Crystal	Symmetry	Theory	Remark	Total spin moment [μB per formula unit]
D019 WCo3	P63/mmc	r2SCAN+rVV10	other calculations of this phase find no net moment	1.72
trigonal Ta₇HfMg₄N₁₂	P3̄1m	r2SCAN	-	0.00
cubic Co₂Ta	Fd3̄m	LDA	-	0.43
monoclinic AuKBr₂	P2₁/c	r2SCAN+rVV10	-	0.00